DFT results

Within r2SCAN, NiPrO3 (#62) is found to have a Curie temperature (Tc) without the contribution of 4f moments of 413 K, a magnetic ordering temperature in the mean-field approximation with 4f moments omitted of 722 K, a Weiss temperature neglecting the 4f magnetic moments of 722 K and an energy width of the spin-wave spectrum of 989 meV.